Y2MgPtO6 (R3) by r²SCAN => elastic constant (C15) 11.8 GPa